Simulation summary

Crystal  Space group  Case  Method  Surface IP (G0W0) [eV]  Surface electron affinity χ at the G_0W_0 level [eV]  one-shot GW hole barrier ΔE_v from InP for the most stable surface [eV]  G0W0 limiting barrier height from InP [eV]  ΔE_c relative to InP (G0W0, most stable surface) [eV]
Ba₂SbH  P4/nmm  (0 0 1) facet  band alignment in G0W0 (on r²SCAN's bands)  3.25  1.76  -2.73  -2.73  2.78